First-principles data

crystal; space group; system; theory; remark; result
IrCo(101̄1) surface; R3̄m, No. 166; 4.5 Å thick film; PBEsol+DMFT; -; linear specific heat coefficient γ 28.72 mJ/(mol K²)
BaCa₄Mg; Pmma, No. 51; -; DFT (r2SCAN); -; "energy above hull (E_hull) 42 meV atom⁻¹; cohesive energy 2.00 eV atom⁻¹; density of states at the Fermi level 0.86 per eV per atom; γ_bare 12.18 mJ/(mol K²); ρ_calc 2.02 g/cm^3"
melt-quenched amorphous Zr₀.₇₃Al₀.₂₇; -; -; DFT (r2SCAN); a learned potential made the glass; "vibrational entropy (300 K) 4.16 k_B per atom; E_ZPE 31.2 meV atom⁻¹"
Zr₃IrPt₂Al₃; P6̄2m, No. 189; -; DFT (r2SCAN); -; "energy above hull (E_hull) 0.0 meV atom⁻¹; cohesive energy 6.26 eV atom⁻¹; density of states at the Fermi level 0.59 per eV per atom; γ_bare 12.42 mJ/(mol K²); ρ_calc 9.80 g/cm^3; ΔH_f (incl. SOC) -1.114 eV atom⁻¹"